Computed values

NiCoGeO4 [Imma]
functional: r²SCAN+U
ρ_calc: 5.93 g cm⁻³
energy relative to competing phases: 19 meV atom⁻¹

Hf0.114Zr0.886S2 [P-3m1], random alloy
functional: HSE06
energy of the lowest conduction band at M above the valence-band top: 1.84 eV
band gap from the valence band maximum to the conduction band edge near k = (0, 0.29, 0.26): 2.03 eV

EuHg [Pm-3m], (100) surface, ending in half a plane of Hg over Eu
functional: r2SCAN
displacement of surface mercury atoms away from the middle of the slab: -0.11 Å

Hf₂TiO₆ [P4₂/mnm]
functional: HSE06
calculated smallest direct gap: 4.41 eV
calculated band gap including spin-orbit coupling: 4.35 eV
ρ_calc: 7.84 g cm⁻³
energy relative to competing phases: 52 meV atom⁻¹